Computed values

Compound	Symmetry	Case	Theory	a-axis lattice thermal conductivity of a single 100 nm grain [W/(m K)]	κ$_L$ ∥ b (within one 100 nm grain) [W/(m K)]	Grain-interior phonon thermal conductivity parallel to c at 100 nm grain size [W/(m K)]
stibioclaudetite (SbAsO3)	P21/c	at 300 K	r2SCAN+rVV10	2.9	1.2	2.4
Rb$_2$Pt(IO$_3$)$_6$	R$\bar{3}$, #148	at 300 kelvin	DFT (r2SCAN)	1.1	1.1	1.1